- ScZrRuZn (space group P4mm): r2SCAN distance to the convex hull 33 meV per atom, energy of cohesion 4.90 eV per atom, electronic DOS g(E$_F$) 0.66 per eV per atom, bare linear specific-heat coefficient γ$_b$ 6.20 mJ/(mol K²), crystallographic density D$_x$ 7.08 g cm⁻³
- monoclinic Mo$_4$W$_2$TaTi$_2$ (space group C2/m): r2SCAN distance to the convex hull 32 meV per atom, energy of cohesion 6.31 eV per atom, electronic DOS g(E$_F$) 0.71 per eV per atom, bare linear specific-heat coefficient γ$_b$ 15.12 mJ/(mol K²), crystallographic density D$_x$ 11.88 g cm⁻³, formation energy per atom including spin-orbit coupling -0.112 eV per atom
- monoclinic Rh$_2$Ca$_3$Si$_4$ (space group C2/m): r2SCAN distance to the convex hull 88 meV per atom, energy of cohesion 4.74 eV per atom, electronic DOS g(E$_F$) 0.40 per eV per atom, bare linear specific-heat coefficient γ$_b$ 8.46 mJ/(mol K²), crystallographic density D$_x$ 4.13 g cm⁻³
- rhombohedral IrPb$_2$LiO$_6$ (space group R3): r2SCAN distance to the convex hull 37 meV per atom, energy of cohesion 4.33 eV per atom, electronic DOS g(E$_F$) 0.32 per eV per atom, bare linear specific-heat coefficient γ$_b$ 7.6 mJ/(mol K²), crystallographic density D$_x$ 9.37 g cm⁻³, formation energy per atom including spin-orbit coupling -1.145 eV per atom